Simulation summary

LaZn3In [Cmme] by DFT (r2SCAN) -> colour CIELAB (L*) 79, colour CIELAB (a*) -1, colour CIELAB (b*) 2, colour CIELAB (C*) 3
NaSe (disodium diselenide) [Cmce, #64] by DFT-LDA (remark: doubtful: it relaxed to a cell whose proportions differ from the given one's by over 8%) -> electron effective mass 0.31 m_e
In2S [P-3m1] by DFT (PBEsol) -> density 5.30 g/cm³, energy above competing phases 74 meV/atom, states at Fermi level 0.10 per eV per atom [expt.: In2S (phase not stated): density 5.87 g/cm³]
TiOsSi [Ima2] by DFT (r2SCAN) -> density 10.4 g/cm³